platinum palladium silicide PtPdSi$_2$ (#31) by PBE -> volume of the unit cell (Z = 2) 122.1 Å³, volume per atom 15.26 Å³
yttrium bismuth aluminum oxide Y$_2$BiAlO$_6$ (#225) by PET-OMat-S (machine-learned potential) -> cell volume V (Z = 4) 541.2 Å³
Sb$_2$TeSeBr$_2$ (#6) by r2SCAN+D3(BJ) -> cell volume V (6 atoms) 190.3 Å³, volume per atom 31.72 Å³
V6IrGa (Pm-3) by rVV10 -> conventional cell volume 110.5 Å³, number of atoms in the cell 8
cesium thallium titanium oxide CsTlTiO$_3$ (#63) by r²SCAN -> volume of the conventional unit cell (24 atoms) 485.8 Å³
intermetallic PdNi$_3$ (#166) by PET-OMat-S (machine-learned potential) -> cell volume V (hexagonal axes) 145.0 Å³, number of formula units Z 3
Tl$_2$(OH)Cl (#11) by r2SCAN+rVV10 -> cell volume V 206.7 Å³, number of atoms in the cell 10
TaAu3 (P4/mmm) by mBEEF -> unit cell volume 67.41 Å³, number of formula units Z 1, volume per atom 16.85 Å³
Ga3AlSb4 (P-43m) by r2SCAN+rVV10 -> volume of the unit cell 229.1 Å³, number of formula units Z 1
vanadium telluride VTe$_2$ (#194) by r2SCAN+rVV10 -> unit-cell volume 308.2 Å³, number of formula units Z 4, volume per atom 25.68 Å³
intermetallic Ni$_3$Ga (#225) by r²SCAN -> volume of the unit cell (Z = 4) 177.1 Å³
CsNiCu$_5$AlGe$_2$ (#156) by r²SCAN -> unit cell volume 175.3 Å³, number of atoms in the cell 10
intermetallic ScAgCd$_2$ (#225) by SevenNet-l3i5 (machine-learned potential) -> unit cell volume 325.4 Å³, number of atoms in the cell 16
tantalum vanadium nitride TaV$_3$N$_4$ (#35) by PBEsol -> unit cell volume 143.7 Å³, number of formula units Z 2, volume per atom 8.980 Å³
4H-SnS$_2$ by PBE+D3(BJ) -> volume of the conventional unit cell 135.0 Å³, number of atoms in the cell 6
intermetallic Co$_2$Ag$_2$Cu$_3$ (#107) by PET-OMat-S (machine-learned potential) -> unit cell volume (14 atoms) 186.6 Å³
intermetallic Fe$_4$CoGa (#156) by r²SCAN -> unit cell volume (Z = 1) 71.76 Å³
ordered Ga$_{2.5}$Al$_{0.5}$NP$_2$ (#8) by PBEsol -> cell volume V 404.5 Å³, number of atoms in the cell 24, volume per atom 16.85 Å³
barium vanadium oxide Ba$_3$V$_2$O$_8$ (#166) by r²SCAN -> unit cell volume (hexagonal axes, 39 atoms) 619.3 Å³
potassium thallium silver iodide KTlAg$_2$I$_4$ (#23) by r2SCAN+rVV10 -> unit cell volume 592.0 Å³, number of atoms in the cell 16
iron oxide FeO$_2$ (#13) by r²SCAN -> cell volume V 111.1 Å³, number of formula units Z 4, volume per atom 9.260 Å³
ordered CuBr$_{0.5}$I$_{0.5}$ (#156) by LDA -> unit cell volume (4 atoms) 95.30 Å³
zinc-blende ZnSe (F-43m) by PBEsol -> unit cell volume 179.2 Å³, number of formula units Z 4
Ba2MgAsP (Cmc21) by r²SCAN -> cell volume V (Z = 4) 631.8 Å³